Calculated properties

When Ru(10-10) grown on Cu3Al(021) is calculated with r2SCAN+rVV10, the work of interfacial separation is 4.79 J m⁻², the smallest cross-interface atomic separation is 2.61 Å and the work function of Ru minus that of Cu3Al is 0.161 eV. When SnO(001) grown on MgO(100) is calculated with r2SCAN+rVV10, the work of interfacial separation is 0.29 J m⁻², the smallest cross-interface atomic separation is 3.51 Å and the interfacial dipole energy is 0.00 eV. When AlN(11-20) grown on AlInN2(010) [wurtzite (10-10)] is calculated with r2SCAN+rVV10, the work of interfacial separation is 1.86 J m⁻², the smallest cross-interface atomic separation is 1.62 Å and the interfacial dipole energy is -0.158 eV. When MgAl2Se4(0001) grown on ZnSe(111)A is calculated with r2SCAN+rVV10, the work of interfacial separation is 0.342 J m⁻², the smallest cross-interface atomic separation is 2.99 Å and the interfacial dipole energy is -0.688 eV. When Bi2O2Se(103) grown on Ba2BiSbO6(11-20) is calculated with r2SCAN+rVV10, the work of interfacial separation is 0.77 J m⁻², the smallest cross-interface atomic separation is 2.20 Å and the interfacial dipole energy is 0.25 eV. We ran r2SCAN+rVV10 on LaOF(101) grown on WS2(0001) and found that its work of interfacial separation is 0.350 J m⁻², its smallest cross-interface atomic separation is 2.91 Å and its interfacial dipole energy is -0.0663 eV. When NdSe(100) grown on Au(111) is calculated with r2SCAN+rVV10, the work of interfacial separation is 1.95 J m⁻², the smallest cross-interface atomic separation is 2.87 Å and the work function of NdSe minus that of Au is -2.75 eV. We ran r2SCAN+rVV10 on CoSi(110) grown on Ir2Si(010) and found that its work of interfacial separation is 3.79 J m⁻², its smallest cross-interface atomic separation is 2.31 Å and its work function of CoSi minus that of Ir2Si is -0.10 eV. When In(101) grown on PtSn(10-11), fit 3 is calculated with r2SCAN+rVV10, the work of interfacial separation is 2.24 J m⁻², the smallest cross-interface atomic separation is 2.63 Å and the work function of In minus that of PtSn is -1.00 eV. We ran r2SCAN+rVV10 on R-3c Al2O3(0001) on P63/mmc MoSe2(0001) and found that its work of interfacial separation is 0.410 J m⁻², its smallest cross-interface atomic separation is 2.82 Å and its interfacial dipole energy is 0.420 eV. When tetragonal YSi2(001) grown on FePt(001) is calculated with r2SCAN+rVV10, the work of interfacial separation is 4.71 J m⁻², the smallest cross-interface atomic separation is 2.37 Å and the work function of YSi2 minus that of FePt is 0.00 eV. We ran r2SCAN+rVV10 on MgI2(0001) grown on Rb2SnCl6(111) and found that its work of interfacial separation is 0.189 J m⁻², its smallest cross-interface atomic separation is 3.67 Å and its interfacial dipole energy is 0.163 eV. When P4/mbm V3B2(100) on Pbca PdSe2(001) is calculated with r2SCAN+rVV10 (remark: this method failed a lab check: work of separation), the work of interfacial separation is 3.58 J m⁻². We ran r2SCAN+rVV10 on CaS(100) grown on KMgF3(100) and found that its work of interfacial separation is 1.02 J m⁻², its smallest cross-interface atomic separation is 2.54 Å and its interfacial dipole energy is 0.396 eV. When I4/m Ta4N5(100) on Cmc21 Ag2GeS3(100) is calculated with r2SCAN+rVV10 (remark: this method failed a lab check: work of separation), the work of interfacial separation is 1.82 J m⁻². When SrTiN2(001) grown on BiCuS2(001) is calculated with r2SCAN+rVV10, the work of interfacial separation is 0.835 J m⁻², the smallest cross-interface atomic separation is 1.93 Å and the interfacial dipole energy is -2.18 eV.